First-principles data

triclinic GeTaWS₇ [P1̄, no. 2] was studied in r2SCAN+rVV10, where its unit cell volume (40 atoms) equals 862.4 Å³ and its volume per atom equals 21.56 Å³.